Computed values

Compound, Symmetry, Case, Theory, Remark, Calculated bandgap [eV], observed
CdO, P63mc, -, DFT-HSE06, -, 1.04, "CdO (rock-salt, Fm-3m): band gap = 0.8 eV (298 K, indirect)"
Bi3InO7, C222_1, -, GW (G0W0 from HSE06), -, 0.52, -
KNdPdO3, C2/m, -, DFT-HSE06, 4f levels left out, 2.36, -
PbGe2Si2, Imm2, on the lattice of SnGe2Si2, r²SCAN+SOC, -, 0.00, -